1. La4MnZn in C2/m: r²SCAN E_f -0.06 eV atom⁻¹
2. NbWO4 in Cmmm: WC (remark: doubtful: it includes the strain energy of another functional's geometry) E_f -2.27 eV atom⁻¹
3. NiB (nickel monoboride) in P63/mmc: PBEsol E_f -0.02 eV atom⁻¹; vs observed: NiB (orthorhombic, Cmcm): formation enthalpy = -46.4 kJ/mol, or -0.24 eV/atom (298 K)
4. Co2Fe3P6TeO24 in P1: r2SCAN+U E_f -2.05 eV atom⁻¹
5. CsIO3 (caesium iodate) in R3m: r²SCAN E_f -1.02 eV atom⁻¹; vs observed: CsIO3 (phase not stated): formation enthalpy = -526.3 kJ/mol (298 K)
6. K2U(PO4)2 in P-3: r2SCAN+U E_f -2.85 eV atom⁻¹
7. Lu2Re2C3 in C2/m: r²SCAN E_f -0.39 eV atom⁻¹
8. kagome iron monogermanide: r²SCAN E_f 0.01 eV atom⁻¹
9. Ag12V12BrF71 in Pm: r²SCAN E_f -2.52 eV atom⁻¹
10. ordered Hf2CoNiSi0.5Ge3.5 in Cm: r²SCAN E_f -0.36 eV atom⁻¹
11. Sc3Au2Hg in P4/mmm: HSE06 E_f -0.75 eV atom⁻¹
12. MoGe3P5 in P-3m1: r2SCAN+rVV10 E_f -0.15 eV atom⁻¹